r²SCAN with spin–orbit coupling run on orthorhombic BaSbO(BO3) (space group Pnma), holes finished: thermopower at room temperature for a doping level of 1e+18 cm⁻³ = 750 uV/K, thermopower at room temperature for a doping level of 1e+19 cm⁻³ = 552 uV/K, thermopower at room temperature for a doping level of 1e+20 cm⁻³ = 353 uV/K, thermopower at room temperature for a doping level of 1e+21 cm⁻³ = 151 uV/K
HSE06 with spin–orbit coupling run on K2BaMo2O8 (space group R-3m), holes (remark: The holes are so heavy that they may hop rather than move in bands, which the calculation assumes) finished: thermopower at room temperature for a doping level of 1e+18 cm⁻³ = 708 uV/K, thermopower at room temperature for a doping level of 1e+19 cm⁻³ = 510 uV/K, thermopower at room temperature for a doping level of 1e+20 cm⁻³ = 314 uV/K, thermopower at room temperature for a doping level of 1e+21 cm⁻³ = 142 uV/K
r²SCAN with spin–orbit coupling run on trigonal Bi4SnTe7 (space group P-3m1), holes (remark: The undoped crystal's own electrons and holes change the coefficient by 10 μV/K or more up to 10¹⁹ per cm³ at 300 K, up to 10²⁰ at 600 K and up to 10²⁰ at 900 K, and the second set's often at heavier doping and lower temperature too. Those values, of which some even have their sign reversed, hang on the gap, and on giving electrons and holes the same relaxation time. r2SCAN usually makes a gap too narrow. HSE06 gives these bands a gap of 0.06 eV) finished: thermopower at room temperature for a doping level of 1e+18 cm⁻³ = 96 uV/K, thermopower at room temperature for a doping level of 1e+19 cm⁻³ = 178 uV/K, thermopower at room temperature for a doping level of 1e+20 cm⁻³ = 114 uV/K